Calculated properties

Q: What does r²SCAN+U+rVV10 give for silver manganese chloride (Ag2MnCl4) (I-42m, No. 121)?
A: The energy above hull is 96 meV/atom and the density is 3.83 g/cm³.

Task: estimate the r2SCAN meta-GGA result for calcium chromium nitride (Ca3CrN3) (Cmcm, No. 63).
Answer: energy above hull 0.0 meV/atom, cohesive energy 4.53 eV/atom and density 3.30 g/cm³

Task: estimate the r²SCAN+rVV10 result for cesium mercury cadmium chloride (Cs2HgCdCl6) (Fm-3m, No. 225).
Answer: energy above hull 7 meV/atom, cohesive energy 2.83 eV/atom, density 4.54 g/cm³ and formation energy with spin-orbit coupling -1.672 eV/atom

Q: What does r²SCAN+rVV10 give for BrI4Rb5 (I4/mmm, No. 139)?
A: The energy above hull is 8 meV/atom, the cohesive energy is 2.90 eV/atom, the density is 3.58 g/cm³ and the formation energy with spin-orbit coupling is -1.745 eV/atom.

Q: What does r2SCAN meta-GGA give for α-cuprous aluminum chloride?
A: The energy above hull is 0.0 meV/atom, the cohesive energy is 3.51 eV/atom and the density is 2.61 g/cm³.

Task: estimate the r2SCAN meta-GGA result for rubidium hexafluoroiridate(V) (P-1, No. 2).
Answer: energy above hull 0.0 meV/atom, cohesive energy 3.79 eV/atom, density 5.15 g/cm³ and formation energy with spin-orbit coupling -2.179 eV/atom

Task: estimate the r2SCAN meta-GGA result for barium calcium titanium oxide (BaCa2Ti2O7) (I4/mmm, No. 139).
Answer: energy above hull 26 meV/atom, cohesive energy 6.32 eV/atom and density 4.66 g/cm³

Q: What does r²SCAN+rVV10 give for sodium barium indium selenide (NaBaInSe3) (Cmcm, No. 63)?
A: The energy above hull is 43 meV/atom, the cohesive energy is 3.78 eV/atom and the density is 4.97 g/cm³.